{"formula": "CoPt5Zn4", "sg": "P4/mmm, tetragonal", "xc": "DFT (r2SCAN)", "hull distance [meV/atom]": 11, "E_coh per atom [eV/atom]": 4.42, "DOS at E_F [per eV per atom]": 0.31, "bare Sommerfeld coefficient [mJ/(mol K²)]": 7.2, "theoretical density [g cm⁻³]": 15.37, "heat of formation with spin-orbit effects included [eV/atom]": -0.493}
{"formula": "NiRhCuSb", "sg": "F-43m, cubic", "xc": "DFT (r2SCAN)", "hull distance [meV/atom]": 126, "E_coh per atom [eV/atom]": 4.27, "DOS at E_F [per eV per atom]": 0.60, "bare Sommerfeld coefficient [mJ/(mol K²)]": 5.64, "theoretical density [g cm⁻³]": 10.32, "heat of formation with spin-orbit effects included [eV/atom]": -0.131}